First-principles data

compound & symmetry & method & result \\
\hline
ordered Ta$_{0.2}$Nb$_{0.8}$Mo & P4/mmm & DFT (r2SCAN) & density of states at the Fermi level with spin-orbit coupling 0.57 per eV per atom \\
CsHgInI4 & P21/m & r2SCAN+rVV10 & hull distance 57 meV atom⁻¹; E$_{coh}$ 2.28 eV atom⁻¹; crystal density 5.00 g/cm^3; SOC-corrected formation energy -0.828 eV atom⁻¹ \\
FrCuCm$_2$S$_4$ & Cmcm & r2SCAN+rVV10 & VBM-referenced center of mass of the occupied S 3p partial DOS -2.88 eV \\
BaZrMoN$_4$ & P2$_1$/m & DFT (r2SCAN) & shear modulus 20.9 GPa; E 57.5 GPa; lateral contraction ratio ν 0.37; crystal density 5.35 g/cm^3; bulk modulus −V(∂P/∂V) 70.5 GPa; universal anisotropy 18 \\